First-principles data

compound & space group & theory & result \\
\hline
Hg2ZnS3 & Cmc21 & r2SCAN & unit-cell volume (Z = 4) 566.9 Å³; volume per atom 23.62 Å³ \\
ZnRu2Zr & P4/mmm & HSE12s & volume of the conventional unit cell 60.19 Å³; number of formula units Z 1; volume per atom 15.05 Å³ \\